Computed values

crystal; space group; functional; enthalpy of formation [eV per atom]
spinel CdS4Sc2; -; LDA; -1.64
K8Po6Sr; I-42m, no. 121; r²SCAN+rVV10; -1.11
CaCu3Zn2; Cmcm; r²SCAN; -0.16
Cl11NaPa2; Ibam, no. 72; r²SCAN+rVV10; -2.10